Computed values

With r2SCAN, we obtain for orthorhombic Zr3PdPt2ZnAl2 (Amm2) a Drude plasma energy ħΩ_p of 3.40 eV, a v_F,rms of 3.73 ×10⁵ m/s, a λ × ρ_0 of 19.4 ×10⁻¹⁶ Ω m², a lowest Drude plasma frequency of 1.30 eV, a maximum plasma energy ħω_p of 5.42 eV and a product of resistivity and electron mean free path along the most favourable axis of 8.67 ×10⁻¹⁶ Ω m².
Calculations on cubic ScTaMoIr (F-43m) with LDA yield a DOS within ~0.2 eV of E_F of 0.971 states/eV per atom and a mean carrier speed at the Fermi energy of 3.286 10⁵ m/s.
With r²SCAN+rVV10, we obtain for hexagonal Y6SnSb2 (P-62m) a calculated density of 5.81 g/cm3.
With r²SCAN+rVV10, we obtain for orthorhombic CsCoScSe3 (Cmcm) (evaluated at temperature T = 300 K) a cubic anharmonicity of the forces at classical thermal amplitudes as a percentage of the harmonic term of 23, a 4ph percentage of the scattering rate of heat-carrying modes of 12 and a 100 × κ_C/(κ_P + κ_C) of 4.